MS0 predicts that Ti3NbN in Pm-3m (on the lattice of Hf3NbN) has a density of states within about 0.2 eV of the Fermi level of 0.672 states/eV per atom.

r2SCAN predicts that the (10-10) surface of Ti5Si in R32 (5.7 Å film) has a density of states within about 0.2 eV of the Fermi level of 1.237 states/eV per atom.

LDA predicts that tetragonal WMoRu<sub>2</sub> in I4/mmm, No. 139 has a density of states within about 0.2 eV of the Fermi level of 0.989 states/eV per atom and a mean Fermi velocity of 5.816 10⁵ m/s.

LAK gives tetragonal Hf<sub>4</sub>AgCu in P4/mmm, No. 123 a density of states within about 0.2 eV of the Fermi level of 0.411 states/eV per atom.

HSE06 gives monoclinic Mg<sub>2</sub>GaAl<sub>2</sub> in P2/m, No. 10 a density of states within about 0.2 eV of the Fermi level of 0.351 states/eV per atom.

rSCAN predicts that hexagonal ScTe (scandium monotelluride) in P-6m2, No. 187 has a density of states within about 0.2 eV of the Fermi level of 1.334 states/eV per atom, a mean Fermi velocity of 2.589 10⁵ m/s, a Drude plasma energy (mean over directions) of 3.526 eV, a Drude plasma energy (in the basal plane) of 3.610 eV, a Drude plasma energy (along c) of 3.349 eV and a resistivity times mean free path, ρλ (mean over directions) of 12.39 10⁻¹⁶ Ω m².

PBEsol gives monoclinic KRbAuBr<sub>3</sub>I in Pm, No. 6 a density of states within about 0.2 eV of the Fermi level of 0.355 states/eV per atom, a shear modulus (Hill average) of 6.02 GPa, a Young's modulus (Hill average) of 15.39 GPa, a Poisson's ratio (Hill average) of 0.278, a longitudinal speed of sound in a polycrystal of 2.092 km/s and a transverse speed of sound in a polycrystal of 1.161 km/s.

LDA gives trigonal Co<sub>3</sub>Pd<sub>2</sub>Fe<sub>3</sub> in P3m1, No. 156 (at the lattice parameters of Co<sub>3</sub>Pd<sub>2</sub>Ge<sub>3</sub>) a density of states within about 0.2 eV of the Fermi level of 1.117 states/eV per atom, a spin polarisation near the Fermi level of -50.58 %, a largest spin moment on one atom of 2.742 μB, a magnetocrystalline anisotropy (positive for an easy axis) of -0.184 meV/atom, a magnetocrystalline anisotropy per volume (positive for an easy axis) of -2.297 MJ/m³ and an orbital moment of the most magnetic element of 0.070 μB.

HSE06 predicts that tetragonal GaP (gallium phosphide) in I4/m, No. 87 (P = 1 GPa) has a density of states within about 0.2 eV of the Fermi level of 0.305 states/eV per atom.

HSE06 gives rhombohedral Hf<sub>5</sub>ZrS<sub>3</sub> in R3, No. 146 a density of states within about 0.2 eV of the Fermi level of 0.220 states/eV per atom.

PBEsol predicts that cubic TiMnCo<sub>4</sub> in F-43m, No. 216 ((001) biaxial strain, ε = +1.5%) has a density of states within about 0.2 eV of the Fermi level of 1.117 states/eV per atom, a spin polarisation near the Fermi level of -47.45 %, a largest spin moment on one atom of 3.353 μB, a magnetocrystalline anisotropy (positive for an easy axis) of 0.027 meV/atom, a magnetocrystalline anisotropy per volume (positive for an easy axis) of 0.369 MJ/m³ and an orbital moment of the most magnetic element of 0.025 μB.

HSE06 gives orthorhombic La<sub>6</sub>In<sub>2</sub>GaGe in F222, No. 22 a density of states within about 0.2 eV of the Fermi level of 0.570 states/eV per atom.

WC gives La2PdCu3 in Pmm2 a density of states within about 0.2 eV of the Fermi level of 0.663 states/eV per atom.

r2SCAN+SOC gives Zr4CN3 in R-3m a density of states within about 0.2 eV of the Fermi level of 0.296 states/eV per atom.

WC gives trigonal GaAl<sub>3</sub>AsSb<sub>3</sub> in P3m1, No. 156 a density of states within about 0.2 eV of the Fermi level of 0.037 states/eV per atom.

PBEsol predicts that rhombohedral In<sub>4</sub>BaAs<sub>2</sub> in R-3m, No. 166 (at the lattice parameters of Li<sub>4</sub>BaAs<sub>2</sub>) has a density of states within about 0.2 eV of the Fermi level of 0.661 states/eV per atom.